{"compound": "h-BN", "space_group": "P63/mmc", "system": "C on B's site next to Mg on B's site", "method": "HSE06", "net spin moment (charge +1) [μB]": 1, "net spin moment (charge 0) [μB]": 0}
{"compound": "α-quartz SiO2", "space_group": "P3221", "system": "Al on Si's site next to Hf on Si's site", "method": "HSE06", "remark": "the host may rearrange around Al_Si–Hf_Si(+1)", "net spin moment (charge +1) [μB]": 2}